Ta₂VMn₃ (P6₃/mmc) by DFT-r2SCAN => cell volume V 170.8 Å³, number of atoms in the cell 12